First-principles data

r2SCAN, from the elastic constants predicts that Ca1 S4 Sc2 [C2/m] has a v_L (polycrystal) of 5.84 km s⁻¹, a transverse elastic wave velocity v_t of the polycrystalline material of 3.46 km s⁻¹ and an elastic Debye temperature of 396 K.

rev-vdW-DF2 predicts that a two-dimensional structure of BP (boron phosphide) [P63/mmc] (3 ML) has a cleaving energy of 0.41 J m-2.

r2SCAN predicts that Ge2 Li1 Na3 O6 [C2/m] has a volume per atom of 9.8 Å3/atom.

HSE06 gives K3Au3Sb2 [R-3m] a calculated lowest direct bandgap of 1.42 eV.

r2SCAN predicts that Ge1 Ni1 S1 [Pca21] has a volume per atom of 14.8 Å3/atom.

PBEsol predicts that LiPN2 [I-42d] has a hole effective mass (harmonic mean over directions) of 1.223 mₑ, a Voigt–Reuss–Hill shear modulus of 98.86 GPa, an E_VRH of 239.4 GPa, an elastic tensor component C11 of 262.9 GPa and an elastic tensor component C12 of 23.82 GPa.

r2SCAN predicts that Ag1 Cs3 Se2 [R-3c] has a ΔE_f of -1.08 eV/atom.

Boltzmann transport at a constant relaxation time (r2SCAN's bands fitted to HSE06's, with spin-orbit coupling) predicts that Ba2AlNbO6 (barium aluminum niobate) [P-3m1] (temperature: 600, bands: hse06, doping: 21) has a S (n-type, 10²¹ cm⁻³, 600 K, constant τ) of -105 μV K⁻¹, a m*_cond (n-type, n = 10²¹ cm⁻³, T = 600 K) of 3.57 mₑ, an n-type Fermi surface complexity factor N_v*K* (10²¹ cm⁻³, 600 K) of 0.4, a doping-optimized n-type power factor at 600 K for a 10 fs scattering time of 8.7 μW/(cm K²), a doping-optimised n-type power factor along the most favourable axis at 600 K for a 10 fs scattering time of 12.5 μW/(cm K²) and a best-to-worst-axis S²σ ratio at 600 K, at the electron concentration that maximises the best-axis S²σ of 13.3.

PET-OMAD-S (machine-learned potential) gives ordered Hf0.75Ti0.25B2 [P6/mmm] a volume per atom of 9.4 Å3/atom.

r2SCAN gives Li4 Mg1 P2 [R3m] a density ρ of 1.79 g/cm^3, a ΔE vs. competing phases of 22 meV/atom and an atomisation energy per atom of 2.93 eV/atom.

r2SCAN+U predicts that Pb2MnTeO6 [Fm-3m] has a net spin moment of 0.00 Bohr magnetons per atom.

r2SCAN predicts that BaCd2Sn2 [I4/mmm] has a density ρ of 6.71 g/cm^3, an atomisation energy per atom of 2.61 eV/atom and an electronic density of states at the Fermi level N(E_F) of 0.187 per eV per atom.